Calculated properties

Formula, Space group, Functional, Result
RaBa₂Cl₆, P-6, r²SCAN0, unit cell volume (Z = 1) 269.6 Å³
NbMo₆, R-3m, r2SCAN meta-GGA, unit cell volume (hexagonal axes) 335.3 Å³; number of formula units Z 3
Ti2Cr7FeAs6S2, P-1, DFT (PBEsol), unit cell volume (36 atoms) 502.6 Å³; volume per atom 13.96 Å³
Ca₂LaN₂, R-3m, DFT (PBEsol), "unit cell volume (hexagonal axes, Z = 3) 324.3 Å³"
cubic strontium hafnate, Pm-3m, MACE-MPA-0 (machine-learned potential), unit cell volume (Z = 1) 70.99 Å³
Mg₂GeSiAs₄, I-4, HSE06 hybrid DFT, unit cell volume 383.5 Å³; number of formula units Z 2
In₃GaSb₄, P-43m, DFT (PBE), unit cell volume 278.8 Å³; number of formula units Z 1
CsGa₂Cl₇, C2, DFT (PBE), unit cell volume (Z = 2) 916.6 Å³
Sr3MnSi2O8, C2/c, PBE+U, unit cell volume 766.1 Å³; number of formula units Z 4; volume per atom 13.68 Å³
Eu₂Si₄N₇, F-43m, DFT (PBE), unit cell volume 641.2 Å³; number of atoms in the cell 52
Hf₃Ir₂CuInSb₂, Imm2, r2SCAN meta-GGA, unit cell volume (Z = 2) 369.9 Å³
GeCd2Zn3O6, R3, DFT (PBEsol), "unit cell volume (hexagonal axes, Z = 3) 483.6 Å³"
Ca2ZrSnO6, P4/mmm, DFT (PBEsol), unit cell volume (10 atoms) 133.9 Å³; volume per atom 13.39 Å³
CaGeN, P4/nmm, MACE-MPA-0 (machine-learned potential), unit cell volume 96.07 Å³; number of formula units Z 2
YSc₂InN₄, Cm, PET-MAD-S 1.6 (machine-learned potential), unit cell volume (Z = 4) 399.4 Å³; volume per atom 12.48 Å³
ScIn₂GaN₄, R-3m, DFT (PBEsol), unit cell volume (hexagonal axes) 274.2 Å³; number of formula units Z 3
NiAgC₄N₄, Cmcm, r²SCAN+D3(BJ), unit cell volume 639.7 Å³; number of atoms in the cell 40
SnSbTe3, P21/m, r²SCAN+rVV10, unit cell volume (Z = 2) 325.6 Å³; volume per atom 32.56 Å³
Pa2CHTe2, Ibam, r2SCAN meta-GGA, unit cell volume 499.7 Å³; number of formula units Z 4; volume per atom 20.82 Å³
Ag₃Zn₂Al, P4/mmm, r2SCAN meta-GGA, unit cell volume 93.96 Å³; number of formula units Z 1
YPd6Ga, P4/mmm, MACE-MPA-0 (machine-learned potential), unit cell volume 133.1 Å³; number of atoms in the cell 8
Na₃BeF₅, P-43m, r2SCAN meta-GGA, unit cell volume 111.1 Å³; number of atoms in the cell 9; volume per atom 12.35 Å³
K4Ta3NbO12, R-3m, r2SCAN meta-GGA, unit cell volume (hexagonal axes) 888.6 Å³; number of formula units Z 3; volume per atom 14.81 Å³
YNiAl₂, Cmcm, PBE0, unit cell volume 282.4 Å³; number of atoms in the cell 16